Computed values

According to r2SCAN with spin–orbit coupling, GdInTe2 [R-3m] has an orbital magnetic moment of gadolinium with spins along the a axis of 0.025 μB.
At the r2SCAN with spin–orbit coupling level, Fe3Al (triiron aluminide) [Pm-3n] shows an orbital magnetic moment of iron with spins along the a axis of 0.051 μB and an orbital magnetic moment of aluminum with spins along the a axis of 0.006 μB.
At the r2SCAN with spin–orbit coupling level, FeCo2Pt [I-4m2] shows a Pt orbital magnetic moment (spin quantization axis along c) of 0.085 μB.
At the r2SCAN with spin–orbit coupling level, LaMnPt2 [R-3m] shows a mL(Pt) with the spin axis along [0.50 1 −0.12] of 0.010 μB.
According to r2SCAN with spin–orbit coupling, TiCoIrPt [Pmmm] has an orbital magnetic moment of cobalt with spins along the a axis of 0.066 μB.
According to r2SCAN with spin–orbit coupling, NiPd4Zn [P4/mmm] has a Ni orbital magnetic moment (spin quantization axis along c) of 0.064 μB and an orbital magnetic moment of nickel with spins along the a axis of 0.070 μB.
At the r2SCAN with spin–orbit coupling level, CoNi4Ga5 [P4/mmm] shows a Co orbital magnetic moment (spin quantization axis along c) of 0.026 μB.
According to r2SCAN with spin–orbit coupling, V4Cr3Pt [P4/mmm] has a V orbital magnetic moment (spin quantization axis along c) of -0.013 μB and an orbital magnetic moment of vanadium with spins along the a axis of -0.011 μB.
According to r2SCAN with spin–orbit coupling, HgCr4Se8 [F-43m] has an orbital magnetic moment of mercury with spins along the a axis of 0.008 μB and an orbital magnetic moment of chromium with spins along the a axis of -0.013 μB.
At the r2SCAN with spin–orbit coupling level, C14H8CuF4N4O4 [P-1] shows a mL(Cu) with the spin axis along [1 0.85 −0.41] of 0.021 μB and a mL(Cu) with the spin axis along [0.66 −0.53 1] of 0.022 μB.
At the r2SCAN with spin–orbit coupling level, Mo2Co [I4/mcm] shows a Co orbital magnetic moment (spin quantization axis along c) of 0.048 μB and an orbital magnetic moment of cobalt with spins along the a axis of 0.041 μB.
According to r2SCAN with spin–orbit coupling, YNi6Pd6 [Immm] has an Y orbital magnetic moment (spin quantization axis along c) of -0.001 μB.